The (011) surface plane of Ba2P2S6 (barium hexathiohypodiphosphate) in P21/c, no. 14 (BaS termination above S) was studied in r2SCAN+rVV10, where its surface energy equals 0.34 J/m2.
Within LDA (VWN), the HfPd2Ag(110) surface in P4/mmm, no. 123 (film thickness 12.0 Å) (remark: doubtful: it includes the strain energy of another functional's geometry) is found to have a surface energy of 1.66 J/m2.